First-principles data

Crystal & Theory & Remark & Barrier height Φ$_{Bp}$ [eV] \\
\hline
a-Al$_{2}$O$_{3}$/crystalline Re$_{3}$Ni interface, interfacial oxygen 2 nm⁻² & r2SCAN with HSE06 band edges & a learned potential made the glass; doubtful & 3.848 \\
crystalline Zr3Mo on amorphous HfO2 with 2 O/nm² between them & r2SCAN with HSE06 band edges & a learned potential made the glass; doubtful & 4.446 \\
a-Al$_{2}$O$_{3}$/Sn$_{3}$Pt interface & r2SCAN with HSE06 band edges & a learned potential made the glass; doubtful & 4.068 \\
a-HfO$_{2}$/Ti$_{3}$Pd interface & r2SCAN with HSE06 band edges & a learned potential made the glass; doubtful & 4.286 \\
a-HfSiO$_{4}$/AuSc interface & r2SCAN with HSE06 band edges & a learned potential made the glass; doubtful & 5.016 \\
monolayer BiOI on ZrC(100) & r2SCAN+rVV10 with HSE06 band edges & this method failed a lab check: a barrier's change between two contacts, against spectra & 2.501 \\
bismuth(01$\bar{1}$2) on top of monoclinic bismuth vanadate (11$\bar{1}$) & r2SCAN+rVV10 with HSE06 band edges & this method failed a lab check: a barrier's change between two metals on one substrate & 2.52 \\
a-HfO$_{2}$/crystalline AuMo interface, interfacial oxygen 2 nm⁻² & r2SCAN with HSE06 band edges & a learned potential made the glass; doubtful & 3.331 \\
crystalline MoN on amorphous HfO2 & r2SCAN with HSE06 band edges & a learned potential made the glass; doubtful & 4.062 \\
In3Mo on amorphous Al2O3 & r2SCAN with HSE06 band edges & a learned potential made the glass; doubtful & 4.426 \\